| formula | space group | case | method | remark | result |
|---|---|---|---|---|---|
| Ba2ZrPbO6 | Fm-3m | -1% uniaxial strain along [111] | vdW-DF-C09 | - | volume 15.3 Å³/atom |
| monoclinic Ba<sub>2</sub>Sc<sub>2</sub>B<sub>4</sub>O<sub>11</sub> | #15 | - | r2SCAN with HSE06 band edges | only lower bounds | p type limit above valence band 0.79 eV |
| tetragonal CuLa<sub>2</sub>Ca | #123 | - | r2SCAN | - | resistivity times mean free path along worst axis 26.5 ×10⁻¹⁶ Ω m² |
| Pb(001) on Ta-ended Ta2N(10−11) (ε-Fe2N structure) | - | - | r2SCAN+rVV10 | - | work of separation 2.60 J/m²; work of adhesion (at most twice the metal's surface energy) 0.93 J/m²; contact angle 0 degrees; spacing 1.54 Å |
| monoclinic Er₂PdGa₃ intermetallic | Cm, monoclinic | - | r2SCAN | - | shear modulus 51 GPa; Young's modulus 129 GPa |
| hexagonal Cu<sub>3</sub>Pt<sub>2</sub>Lu(10-10) surface | #191 | - | r2SCAN+rVV10 | - | surface energy 2.01 J/m2 |
| monoclinic Ag<sub>3</sub>MgLi(010) surface | #11 | - | r2SCAN | - | work function 4.02 eV |
| rhombohedral Zn<sub>6</sub>IrRhSr<sub>2</sub> | #166 | - | r2SCAN | - | bulk modulus 69 GPa |
| TaIr3Al2 | Pmma | - | r2SCAN | - | net magnetic moment 0.00 μB/atom |
| Cs2NaErCl6 | Fm-3m | Ho on Na's site | r2SCAN+rVV10 with HSE06 band edges | - | zero phonon line (hole capture at charge +1) 4.96 eV; relaxation energy (hole capture at charge +1) 0.65 eV; mean phonon energy (hole capture at charge +1) 34 meV; lower bound on the Huang Rhys factor (hole capture at charge +1) 19.2; classical barrier to nonradiative capture (hole capture at charge +1) 7.16 eV; emission peak if radiative (hole capture at charge +1) 4.31 eV |
| orthorhombic CdMg<sub>2</sub>S<sub>3</sub> | #43 | - | r2SCAN | - | highest polar longitudinal frequency 407 cm-1 |
| TiP2S6 | Fdd2 | - | r2SCAN | - | percent change of axes for 1 percent of volume (a) 0.79; percent change of axes for 1 percent of volume (b) 0.09; percent change of axes for 1 percent of volume (c) 0.12 |